Calculated properties

| Crystal | Symmetry | Theory | Conventional cell volume [Å³] | Number of atoms in the cell | Volume per atom [Å³] |
|---|---|---|---|---|---|
| Cd₂Dy | P6/mmm | MACE-MPA-0 (machine-learned potential) | 73.72 | 3 | 24.57 |